Computed values

At the RPBE level, the (100) Ba4 Ca1 Ge2 surface (#15) (remark: relaxed again to an a axis 6% longer than its try's) shows an E_ads(H) from RPBE of -0.89 eV, an E_ads(N) from RPBE of -0.62 eV and a RPBE adsorption energy of H relative to that of N of -0.27 eV.
At the RPBE level, the (011̄2) As5 Co2 Mn3 surface (#166) (slab: large) shows an E_ads(H) from RPBE of -0.23 eV, an E_ads(S) from RPBE of -0.51 eV and a RPBE adsorption energy of H relative to that of S of 0.28 eV.